Calculated properties

* InSi23 (Pm-3n), (111) surface: r2SCAN (remark: on the Si side of (111), next to Si, at a higher saddle than the lowest, with the bond at 1.26 Å) transition-state (TS) energy for N2 splitting at the r2SCAN level 1.850 eV